AuGeTe [P1, #1] by r2SCAN+rVV10 → Au 5d projected DOS at the Fermi level (states/eV per Au atom) 0.014, Ge 4s projected DOS at the Fermi level (states/eV per Ge atom) 0.012, Ge 4p projected DOS at the Fermi level (states/eV per Ge atom) 0.025, Te 5s projected DOS at the Fermi level (states/eV per Te atom) 0.002, Te 5p projected DOS at the Fermi level (states/eV per Te atom) 0.038
Ba2LaTeO6 [C2/m, #12] by DFT-r2SCAN → Ba 5d projected DOS at the Fermi level (states/eV per Ba atom) 0.019, La 5d projected DOS at the Fermi level (states/eV per La atom) 0.16, La 4f projected DOS at the Fermi level (states/eV per La atom) 0.10, Te 5s projected DOS at the Fermi level (states/eV per Te atom) 0.71, Te 5p projected DOS at the Fermi level (states/eV per Te atom) 0.008, O 2p projected DOS at the Fermi level (states/eV per O atom) 0.23
YFe4B2 [Cmmm, #65] by DFT-r2SCAN → Y 4d projected DOS at the Fermi level (states/eV per Y atom) 0.28, Fe 3d projected DOS at the Fermi level (states/eV per Fe atom) 0.40, B 2p projected DOS at the Fermi level (states/eV per B atom) 0.15
La12Ag5In [Immm, #71] by DFT-r2SCAN → La 5d projected DOS at the Fermi level (states/eV per La atom) 1.43, La 4f projected DOS at the Fermi level (states/eV per La atom) 0.13, Ag 4d projected DOS at the Fermi level (states/eV per Ag atom) 0.080, In 5s projected DOS at the Fermi level (states/eV per In atom) 0.028, In 5p projected DOS at the Fermi level (states/eV per In atom) 0.36
VPt9In2 [P4/mmm, #123] by DFT-r2SCAN → V 3d projected DOS at the Fermi level (states/eV per V atom) 1.04, Pt 5d projected DOS at the Fermi level (states/eV per Pt atom) 0.70, In 5s projected DOS at the Fermi level (states/eV per In atom) 0.040, In 5p projected DOS at the Fermi level (states/eV per In atom) 0.069
Zr4CuZn [P4/mmm] by DFT-r2SCAN → Zr 4d projected DOS at the Fermi level (states/eV per Zr atom) 0.84, Cu 3d projected DOS at the Fermi level (states/eV per Cu atom) 0.11, Zn 3d projected DOS at the Fermi level (states/eV per Zn atom) 0.014
KPtTeO6 [P312] by DFT-r2SCAN → Pt 5d projected DOS at the Fermi level (states/eV per Pt atom) 0.38, Te 5s projected DOS at the Fermi level (states/eV per Te atom) 0.002, Te 5p projected DOS at the Fermi level (states/eV per Te atom) 0.016, O 2p projected DOS at the Fermi level (states/eV per O atom) 0.11
Fe12NiGe3 [Pm-3m, #221] by DFT-r2SCAN → Fe 3d projected DOS at the Fermi level (states/eV per Fe atom) 0.67, Ni 3d projected DOS at the Fermi level (states/eV per Ni atom) 0.37, Ge 4s projected DOS at the Fermi level (states/eV per Ge atom) 0.046, Ge 4p projected DOS at the Fermi level (states/eV per Ge atom) 0.25
Zr4RhIr2 [R-3m] by DFT-r2SCAN → Zr 4d projected DOS at the Fermi level (states/eV per Zr atom) 0.76, Rh 4d projected DOS at the Fermi level (states/eV per Rh atom) 0.79, Ir 5d projected DOS at the Fermi level (states/eV per Ir atom) 0.27
Ag6MoF12 [R-3, #148] by DFT-r2SCAN → Ag 4d projected DOS at the Fermi level (states/eV per Ag atom) 0.55, Mo 4d projected DOS at the Fermi level (states/eV per Mo atom) 1.63, F 2p projected DOS at the Fermi level (states/eV per F atom) 0.17
Ba5Mg [P4/mmm, #123] by DFT-r2SCAN → Ba 5d projected DOS at the Fermi level (states/eV per Ba atom) 0.79
LaN2 [C2/c, #15] by DFT-r2SCAN → La 5d projected DOS at the Fermi level (states/eV per La atom) 0.14, La 4f projected DOS at the Fermi level (states/eV per La atom) 0.20, N 2p projected DOS at the Fermi level (states/eV per N atom) 0.55
MoSi2-type Zr2Pd by DFT-r2SCAN → Zr 4d projected DOS at the Fermi level (states/eV per Zr atom) 0.65, Pd 4d projected DOS at the Fermi level (states/eV per Pd atom) 0.23
Y8CAs3Te4 [R-3m] by r2SCAN+rVV10 → Y 4d projected DOS at the Fermi level (states/eV per Y atom) 0.61, C 2p projected DOS at the Fermi level (states/eV per C atom) 0.075, As 4s projected DOS at the Fermi level (states/eV per As atom) 0.004, As 4p projected DOS at the Fermi level (states/eV per As atom) 0.080, Te 5s projected DOS at the Fermi level (states/eV per Te atom) 0.005, Te 5p projected DOS at the Fermi level (states/eV per Te atom) 0.090
PdPtCu6 [P4/mmm, #123] by DFT-r2SCAN → Pd 4d projected DOS at the Fermi level (states/eV per Pd atom) 0.17, Pt 5d projected DOS at the Fermi level (states/eV per Pt atom) 0.24, Cu 3d projected DOS at the Fermi level (states/eV per Cu atom) 0.18
Ba3RhPt6B2 [R-3m, #166] by DFT-r2SCAN → Ba 5d projected DOS at the Fermi level (states/eV per Ba atom) 0.23, Rh 4d projected DOS at the Fermi level (states/eV per Rh atom) 0.75, Pt 5d projected DOS at the Fermi level (states/eV per Pt atom) 0.23, B 2p projected DOS at the Fermi level (states/eV per B atom) 0.28